DFT results

La₂Mn₃P₄Rh (P4̄m2, No. 115) by DFT-r2SCAN → near-Fermi-level density of states (DOS, window half-width ≈ 0.4 eV) 0.752 states/eV per atom
Ce₂O₆Th (I4/mmm, No. 139) by DFT-r2SCAN → in-plane (ab) electron effective mass 12 m0
GdO₈RbW₂ (C2/c, No. 15) by DFT-r2SCAN → DOS effective mass m_d* of the conduction band 6.3 m0, effective density of states in the conduction band at room temperature 4e+20 per cm³, separation between the lowest conduction band and the next one of the same spin 0.10 eV, hole eff. mass 6.0 m0, hole DOS mass m_dh 11 m0, N_v at room temperature 8.9e+20 per cm³
Ag2AsSe2S (Cmc21) by r²SCAN+rVV10 → reflectance at 450 nm 34 %, reflectance at 550 nm 24 %, reflectance at 633 nm 20 %, reflectance at 650 nm 19 %
CaCo₃Si₂ (P6/mmm, No. 191) by DFT-r2SCAN → Drude plasma energy ħΩ_p 4.01 eV, square root of the mean-square Fermi velocity 4.34 ×10⁵ m/s, resistivity–mean free path product (ρλ) 14.4 ×10⁻¹⁶ Ω m², min. plasma freq. 2.52 eV, max. plasma freq. 5.96 eV, ρ_0λ along the best axis 7.35 ×10⁻¹⁶ Ω m²
Mg₂S₅V₃ (P3̄m1, No. 164) by DFT-r2SCAN → highest magnetic moment on any atom 2.31 μB, magnetization 0.00 T, energy by which FM order is favored over the best competing order -261 meV per magnetic atom
Pt5AgP (P4/mmm) by DFT-PBEsol → formation energy from the elements -0.21 eV per atom
GaN, Ni_Ga by DFT-HSE06 → E(0/−1) - E_VBM 1.72 eV, E_CBM - E(0/−1) 1.47 eV